hybrid DFT (HSE06) predicts that NbTa2Sr4LiO12 [I4/mmm, no. 139] has a cell volume of 519.7 Å³ and a number of formula units Z of 2.
PET-OMat-S (machine-learned potential) gives W5Ta4 [C2/m, no. 12] a conventional cell volume (18 atoms) of 305.9 Å³.